First-principles data

With r2SCAN+rVV10, we obtain for chalcopyrite MgSnP2 a volume of 24.8 Å³/atom. Calculations on orthorhombic HfPtSi in Pnma with r2SCAN with spin–orbit coupling (remark: The undoped crystal's own electrons and holes change the coefficient by 10 μV/K or more up to 10²⁰ per cm³ at 300 K, up to 10²¹ at 600 K and up to 10²¹ at 900 K, and the second set's often at heavier doping and lower temperature too. Those values, of which some even have their sign reversed, hang on the overlap, and on giving electrons and holes the same relaxation time. HSE06 gives these bands no gap) yield a undoped conductivity over relaxation time (a, 300 K) of 14 ×10¹⁸ per Ω m s, a undoped conductivity over relaxation time (a, 600 K) of 17 ×10¹⁸ per Ω m s, a undoped conductivity over relaxation time (a, 900 K) of 21 ×10¹⁸ per Ω m s, a undoped conductivity over relaxation time (b, 300 K) of 26 ×10¹⁸ per Ω m s, a undoped conductivity over relaxation time (b, 600 K) of 33 ×10¹⁸ per Ω m s and a undoped conductivity over relaxation time (b, 900 K) of 42 ×10¹⁸ per Ω m s. Calculations on BaGa3Si in I4mm with GGA-PBEsol yield a lowest optical phonon at the zone centre (negative if imaginary) of 92.73 cm⁻¹, a resistivity from phonons at 300 K (in the basal plane) of 9.948 μΩ cm, a resistivity from phonons at 300 K (along c) of 57.09 μΩ cm, an electron-phonon coupling constant λ of 0.251 and an electrons' mean free path at 300 K of 17.23 nm. With r2SCAN+rVV10, we obtain for monoclinic Mg3CdBeTe5 in P21 a shear modulus of 16 GPa and a Young's modulus of 43 GPa. Calculations on Heusler Pd2MnIn with r²SCAN yield a volume of 16.2 Å³/atom. With r²SCAN, we obtain for orthorhombic TiNiRuIr in Pmmm a shear modulus of 132 GPa, a Young's modulus of 340 GPa, a Poisson ratio of 0.29, a density of 12.5 g/cm³, a hydrostatic bulk modulus of 265 GPa and a universal anisotropy index of 0.93. Calculations on the point defect Au_i in a-N40O20Si40 with HSE (remark: this method missed its lab check in oxides; a learned potential made the glass; only 2 of 6 sites gave a value) yield a standard deviation over sites of the vertical level above valence band (charge +2 to +1) of 0.58 eV. With HSE, we obtain for a (1-10)-oriented surface of triclinic C7H5LaO7S in P-1 (terminated by 2 H (out of 3 H), with H (out of 3 H) and CHO2 beneath, from the bulk band edges) a surface ionization energy of 6.50 eV. Calculations on monoclinic trilithium niobate in P2/c with r²SCAN yield a mean electron effective mass of 2.00 m_e. With r²SCAN, we obtain for MgNi2Si in P63/mmc a field gradient Vzz (Mg) of -1.07 ×10²¹ V/m², a field gradient's asymmetry (Mg) of 0.00, a quadrupole coupling size (Mg) of 5.14 MHz, a highest NQR line (Mg) of 1.54 MHz, a field gradient Vzz (Ni) of -1.38 ×10²¹ V/m² and a field gradient's asymmetry (Ni) of 0.00. Calculations on CoF2 in Pa-3 with r2SCAN+U shifted to the HSE06 gap yield an onset of direct absorption at 10 per μm of 6.15 eV, a direct absorption at 589 nm of 0.00 per μm and an efficiency of an ideal solar cell 0.5 μm thick by direct absorption of 0.0 %. Calculations on the point defect S_In in monoclinic AuInS in P21/c with DD-RSH-CAM (remark: further charges may be stable) yield a transition level above valence band (+1/-1) of 0.77 eV, a transition level below conduction band (+1/-1) of 0.53 eV, a transition level above valence band (-1/-3) of 1.26 eV and a transition level below conduction band (-1/-3) of 0.04 eV.